Calculated properties

DFT (r2SCAN) predicts that Sr2CuAl (space group Amm2) has a wavelength of the dip in reflectivity of 550 nm and a R at the reflectance dip of 53 %.

DFT (r2SCAN) predicts that rhombohedral Fr2AlTe3O12 (space group R-3m) has an occupation n_2p per O atom of 5.0 and a normalized first moment of the occupied O 2p projected density of states about EF of -2.43 eV.

r2SCAN + SOC gives hexagonal Dy2NiAs2 (space group P6_3/mmc) (remark: The undoped crystal's own electrons and holes change the coefficient by 10 μV/K or more up to 10²¹ per cm³ at 300 K, up to 10²¹ at 600 K and up to 10²¹ at 900 K, and the second set's often at heavier doping and lower temperature too. Those values, of which some even have their sign reversed, hang on the overlap, and on giving electrons and holes the same relaxation time. r2SCAN can close a real gap. In the DFT code and without spin-orbit coupling, HSE06 gives these bands no gap) an intrinsic Seebeck coefficient along the a axis at room temperature of -7 μV/K, an intrinsic Seebeck coefficient along the a axis at 600 K of -14 μV/K, an intrinsic Seebeck coefficient along the a axis at 900 K of -18 μV/K, a Seebeck tensor component Scc at room temperature without doping of -14 μV/K, a Seebeck tensor component Scc at 600 K without doping of -31 μV/K and a Seebeck tensor component Scc at 900 K without doping of -51 μV/K.

DFT (r2SCAN) gives hexagonal GeNb4Se8 (space group P6_3/mmc) a Bader partial charge averaged over Ge sites of 0.81 e, a Bader partial charge averaged over Nb sites of 1.44 e and a Bader partial charge averaged over Se sites of -0.82 e.

r2SCAN+U predicts that triclinic SrMgCr(PO4)2 (space group P-1) has a ΔEf of -2.82 eV atom⁻¹.

r2SCAN+rVV10 gives the (101) surface of BaP4Te2 (space group Pnma) (ending in half a plane of Te over Ba) a surface energy σ of 0.45 J/m2.

DFT (r2SCAN) predicts that rhombohedral Ca3Ni7Sn2 (space group R-3m) has a real relative permittivity (n² − k²) at 633 nm of -6.1 and an optical dielectric constant (imaginary part, 633 nm) of 14.

DFT (PBEsol) gives Pb5GeSe3S3 (space group P4/mmm) a GH of 30.86 GPa, a Young's modulus (Voigt–Reuss–Hill average) of 78.38 GPa, an elastic constant C11 of 99.22 GPa, an elastic constant C12 of 60.68 GPa, an elastic constant C13 of 13.12 GPa and an elastic constant C33 of 138.9 GPa.

r2SCAN+U predicts that monoclinic YbCu2Mo3O12 (space group P2_1/m) has a theoretical Eg (insulating spin channel) of 3.18 eV.

r2SCAN+U gives trigonal YMnCrO6 (space group P-31c) a total magnetic moment per atom of 0.44 μ_B/atom.

DFT (PBEsol) predicts that SrLi2Pd (space group Cmcm) has an electronic density of states near the Fermi level (within about 0.2 eV) of 0.384 states/eV per atom, a GH of 13.89 GPa, a Young's modulus (Voigt–Reuss–Hill average) of 35.82 GPa, a ν (Hill average) of 0.289, a longitudinal wave speed cL in a polycrystal of 3.514 km/s and a shear sound speed (polycrystalline) of 1.914 km/s.

DFT (PBEsol) predicts that tetragonal Sn2GeSi5 (space group P-42m) has a ΔEf of 0.12 eV atom⁻¹.

r2SCAN+U+rVV10 predicts that monoclinic RbCdVBr6 (space group C2) has an energy above the hull (EAH) of 48 meV/atom and a ρ of 3.96 g/cm^3.

r2SCAN + SOC gives conduction electrons in tetragonal Ba8HfTi7O24 (space group I4mm) a thermopower at 900 K for a doping level of 1e+18 cm⁻³ of -629 μV/K, a thermopower at 900 K for a doping level of 1e+19 cm⁻³ of -430 μV/K, a thermopower at 900 K for a doping level of 1e+20 cm⁻³ of -234 μV/K and a thermopower at 900 K for a doping level of 1e+21 cm⁻³ of -78 μV/K.

r2SCAN+rVV10 predicts that triclinic C10H10Br4Cl2N2O2U (space group P-1) has a nearest-neighbour bond length d(N–H) of 1.02 Å, a nearest-neighbour bond length d(H–C) of 1.08 Å, a C–C nearest-neighbor distance of 1.37 Å, a nearest-neighbour bond length d(C–Cl) of 1.71 Å, a nearest-neighbour bond length d(U–O) of 1.78 Å and a nearest-neighbour bond length d(H–Br) of 2.62 Å.

HSEsol predicts that a 2D sheet of orthorhombic HgNO3I (space group Pnma) (2L) has a theoretical band gap of 3.74 eV.

r2SCAN+U and HSE06 gives Ba2Co(AsO4)2 (space group P-1) a strongest IR peak position of 769 cm^-1, an absolute infrared intensity of the most intense band of 929 km/mol, a total infrared intensity of 6288 km/mol and an ωLO,max of 898 cm^-1.

DFT (r2SCAN) gives tetragonal Ca5AgGa4 (space group P4/mmm) (remark: metallic, and in good metals electrons carry most of the heat) a B/G of 1.53, a vl of 4.43 km/s, a transverse sound velocity of 2.62 km/s, a Debye velocity of 2.90 km/s, a Debye temperature of 298 K and a minimum lattice thermal conductivity κ_min of 0.64 W m⁻¹ K⁻¹.

hybrid DFT (HSE06) gives Ba6Fe8S15 (space group I4/m) a theoretical minimum direct band gap of 1.18 eV.

DFT (PBEsol) gives orthorhombic calcium trisulfide (space group Aea2) (biaxial ε∥ = -0.75%, (001) plane) a lowest zone-centre optic mode frequency (negative when imaginary) of -38.42 cm^-1.

r2SCAN with HSE06 band edges predicts that a tellurium atom occupying an antimony lattice site (TeSb) in cubic Pa3Rh3Sb4 (space group I-43d) (at the allowed chemical potentials that minimize its formation energy) (remark: further charges may be stable) has a ΔHf (EF = E_VBM + Eg/2) of -0.02 eV.

r2SCAN+rVV10 gives orthorhombic Cd4TeSe3 (space group Pmm2) an energy spacing of the two uppermost valence bands of 0.08 eV.

DFT-LDA predicts that In2NbVO8 (space group P2) (remark: doubtful) has a hole effective mass (harmonic mean over directions) of 1.241 mₑ.

DFT (r2SCAN) gives trigonal BaSnV2O8 (space group P-3) (at T = 300 K) a frequency at 50% cumulative lattice thermal conductivity for 100 nm grains of 93 cm^-1 and a frequency at 90% cumulative lattice thermal conductivity for 100 nm grains of 359 cm^-1.

DFT (r2SCAN) predicts that Cu5Zn7In (space group Imm2) has an electric field gradient Vzz at In of -1.26 ×10²¹ V/m², a ηQ(In) of 0.36, an In quadrupolar coupling magnitude of 23.4 MHz and a highest nuclear quadrupole resonance frequency of indium of 3.87 MHz.

r2SCAN+D3(BJ) gives orthorhombic BiNO2F6 (space group Cmmm) (pressurized to 1.5 GPa) a lowest zone-centre optic mode frequency (negative when imaginary) of -45.70 cm^-1.

r2SCAN with HSE06 band edges gives a fluorine atom occupying an oxygen lattice site (FO) in scrutinyite-type tin dioxide (at the allowed chemical potentials that minimize its formation energy) a ΔHf (EF = E_VBM + Eg/2) of -1.22 eV.

DFT (r2SCAN) predicts that monoclinic CrOSe (space group C2/m) has an electric field gradient Vzz at Cr of 1.70 ×10²¹ V/m², a ηQ(Cr) of 0.77, a Cr quadrupolar coupling magnitude of 6.16 MHz, a highest nuclear quadrupole resonance frequency of chromium of 3.37 MHz, an electric field gradient Vzz at O of 1.82 ×10²¹ V/m² and a ηQ(O) of 0.99.

r2SCAN+U predicts that hexagonal delafossite silver ferrite (at T = 600 K) has a cubic anharmonic force as a percentage of the harmonic force at classical thermal displacements of 25, a Γ_4ph as a percentage of Γ_total for heat-carrying phonons of 20 and a percentage of κ_lat carried by phonon coherences of 3.

r2SCAN+U+rVV10 shifted to the HSE06 gap predicts that MnBrF (space group P21/m) has a direct absorption edge (α = 1 μm⁻¹) of 5.11 eV, a theoretical onset energy in excess of the band gap Eg of 0.56 eV, a direct absorption edge (α = 10 μm⁻¹) of 5.68 eV, a direct absorption coefficient at 589 nm of 0.00 per μm and an ideal solar cell efficiency for a 0.5 μm thick absorber with direct absorption only of 0.0 %.

r2SCAN+rVV10 with HSE06 band edges predicts that a nitrogen atom occupying a selenium lattice site (NSe) in monoclinic Ba2GeTe2Se2 (space group P2_1/m) (remark: further charges may be stable) has a transition level ε(0/-1) measured from the VBM of 0.42 eV and a transition level ε(0/-1) measured down from the CBM of 1.13 eV.

DFT (r2SCAN) gives orthorhombic CaY2Zn4Si4 (space group Immm) a shear modulus of elasticity of 56.0 GPa, an E-modulus of 138 GPa, a Poisson's coefficient ν of 0.23, a ρ of 4.79 g/cm^3, a modulus of hydrostatic compression of 84.5 GPa and an elastic anisotropy (universal index) of 0.15.